First-principles data

Ca3Cu8O11 in P2/m, temperature: 300 by PET-OMat, anharmonic (SCPH), at 300 K, on a structure that the potential relaxed and DFT didn't -> MLIP-based SCPH volume V at T = 300 K 12.58 Å^3/atom, lattice vibrational entropy at T = 300 K (SCPH, ML force field) 539 J/(mol K)